Calculated properties

DFT (PBE) run on cubic Al3 Mo2 Ti3 [Pn-3m, #224] finished: conventional cell volume (Z = 2) = 253.4 Å³